Computed values

| crystal | functional | unit cell volume (4 atoms) [Å³] |
|---|---|---|
| fcc cesium | vdW-DF-cx | 442.3 |